DFT results

formula	space group	theory	result
EuB12H12	P31c, no. 159	DFT-r2SCAN	volume of the unit cell (Z = 2) 480.0 Å³; volume per atom 9.600 Å³
Ba(N3)I	I4/mmm, no. 139	DFT-r2SCAN	conventional cell volume (Z = 4) 484.0 Å³
cupric oxide	P4/nmm, no. 129	rev-vdW-DF2	conventional cell volume 47.28 Å³; number of formula units Z 2; volume per atom 11.82 Å³
Sc2RhGeSi	C2/m, no. 12	DFT-PBEsol	volume of the unit cell 339.8 Å³; number of formula units Z 4; volume per atom 16.99 Å³